Simulation summary

r2SCAN+U run on CoO2 in Pnnm finished: solar-weighted absorptance of an optically thick sample = 64 %, light transmittance τv of a 10 nm layer = 55 %, width of the hyperbolic frequency range = 0.00 eV, mean interband ε″ (800–2500 nm) = 12
r2SCAN run on CoGaV3Se8 in R3m, at 300 K finished: lattice heat conductivity = 5.5 W/(m K), isotopically pure lattice thermal conductivity = 5.6 W/(m K), lattice thermal conductivity at a grain size of 100 nm = 2.8 W/(m K), lattice contribution to the thermal diffusivity = 2.9 mm²/s, isochoric heat capacity Cv = 1.88 MJ/(m³ K), heat-capacity-weighted anharmonic linewidth-to-frequency ratio in percent = 1.1
r2SCAN+rVV10 run on rhombohedral ZnCuTe2 in #160 finished: Drude plasma frequency = 3.86 eV, r.m.s. Fermi speed = 5.82 ×10⁵ m/s, ρλ = 20.0 ×10⁻¹⁶ Ω m², minimum plasma frequency = 3.57 eV, maximum plasma frequency = 4.00 eV, ρλ along the most favorable axis = 18.4 ×10⁻¹⁶ Ω m²
r2SCAN+U run on Rb2MnF6 in P63mc, at 300 K finished: lattice heat conductivity = 0.78 W/(m K), isotopically pure lattice thermal conductivity = 0.78 W/(m K), lattice thermal conductivity at a grain size of 100 nm = 0.73 W/(m K), lattice contribution to the thermal diffusivity = 0.36 mm²/s, isochoric heat capacity Cv = 2.17 MJ/(m³ K), heat-capacity-weighted anharmonic linewidth-to-frequency ratio in percent = 6.0
HSE06 run on trigonal VCeNaF6 in #163 finished: theoretical VBM–CBM gap = 3.69 eV
r2SCAN+U+rVV10 run on monoclinic Fe2CaCl6 in #12 finished: Fe 3d orbital occupancy per atom = 6.2, occupied Fe 3d band centre relative to the VBM = -3.58 eV, Cl 3p orbital occupancy per atom = 5.6, occupied Cl 3p band centre relative to the VBM = -2.67 eV
HSE06 run on tetragonal Si3Ge2Sn in #119, 1 GPa finished: theoretical VBM–CBM gap = 0.73 eV
r2SCAN run on tetragonal Au3PdSr2Ge4 in #115 finished: Vzz(Sr) = 1.31 ×10²¹ V/m², asymmetry parameter η of the Sr EFG tensor = 0.13, Sr quadrupolar coupling constant CQ (absolute value) = 9.65 MHz, highest-frequency Sr NQR line = 1.61 MHz, Vzz(Pd) = 2.70 ×10²¹ V/m², asymmetry parameter η of the Pd EFG tensor = 0.00
r2SCAN run on orthorhombic TiInMgS4 in #74 finished: C11 = 119 GPa, C12 = 41.3 GPa, C13 = 58.1 GPa, C22 = 126 GPa, C23 = 69.9 GPa, C33 = 105 GPa
r2SCAN run on spinel cadmium indate finished: theoretical lowest direct bandgap = 1.633 eV
r2SCAN run on monoclinic In2PtBa2 in #12 finished: Bader partial charge averaged over Ba sites = 1.17 e, Bader partial charge averaged over Pt sites = -1.45 e, Bader partial charge averaged over In sites = -0.44 e
r2SCAN run on 2H-tungsten disulfide, missing S atom next to a missing W atom (V_S–V_W) (remark: v_S–v_W(-3) may not be converged; at or just beyond a band edge in HSE06) finished: ε(2−/3−) − Ev = 1.24 eV
SevenNet-0 (machine-learned potential) run on La2AuCdSi2 in P-6m2 (remark: without LO-TO splitting) finished: top zone-centre optical mode = 266 1/cm
HSE06 run on tetragonal CH5B9Br5Cs (101) in #129, terminated by H over H, from the bulk band edges finished: E_vac − E_VBM = 6.85 eV
r2SCAN+D3(BJ) run on TiVPtTe6 in Cm finished: mean density of states in a window of roughly ±0.2 eV centred on EF = 0.320 states/eV per atom, degree of spin polarisation around EF = 17.85 %, maximum spin magnetic moment on a single atom = 1.831 μB
r2SCAN with HSE06 band edges run on cubic AlGa7As8 in #216, missing As atom (V_As), atomic position 16e: 0.88, 0.88, 0.88 (remark: further charges may be stable) finished: zero-phonon line energy E_ZPL for capture of an electron by the defect with charge 0 = 0.76 eV, average phonon energy ⟨ħω⟩ for electron trapping at a defect of charge 0 = 15 meV
r2SCAN run on Sr2MnPt3Si4 in P-4m2 finished: average volume of strontium atoms by Bader partitioning = 16.9 Å³, average volume of manganese atoms by Bader partitioning = 13.8 Å³, average volume of platinum atoms by Bader partitioning = 25.5 Å³, average volume of silicon atoms by Bader partitioning = 15.1 Å³
r2SCAN run on tetragonal Be3Pt5 (102) in #123 finished: surface energy γ = 2.00 J/m2
r2SCAN run on BaMg2Hf2O7 in I4/mmm, at 300 K finished: v_median of heat carriers along the axis of smallest κ = 2.1 km s⁻¹, median τph (heat carriers, lowest-κ direction) = 7.9 ps
HSE06 run on pyrochlore-type lanthanum zirconate finished: theoretical smallest direct gap = 5.59 eV
r2SCAN + SOC run on monoclinic Ag2HfB2O6 in #12, holes finished: thermopower at 900 K for a doping level of 1e+18 cm⁻³ = 827 uV/K, thermopower at 900 K for a doping level of 1e+19 cm⁻³ = 629 uV/K, thermopower at 900 K for a doping level of 1e+20 cm⁻³ = 431 uV/K, thermopower at 900 K for a doping level of 1e+21 cm⁻³ = 238 uV/K
r2SCAN run on monoclinic Rb2CsAsF6 in #14 finished: As 4p orbital occupancy per atom = 1.2, occupied As 4p band centre relative to the VBM = -5.19 eV, F 2p orbital occupancy per atom = 5.7, occupied F 2p band centre relative to the VBM = -3.43 eV
BLYP run on M-type hexaferrite SrFe12O19 (remark: in its own antiferromagnetic order) finished: magnetic moment per atom = 0.00 μB/atom; vs measured: saturation moment per atom = 0.644 μB (magnetoplumbite)
r2SCAN + SOC run on orthorhombic silver indium sulfide, electrons finished: maximum S²σ/τ at room temperature = 1.5 ×10¹⁰ W/(m K² s), maximum S²σ/τ at 600 K = 4.0 ×10¹⁰ W/(m K² s), maximum S²σ/τ at 900 K = 7.2 ×10¹⁰ W/(m K² s)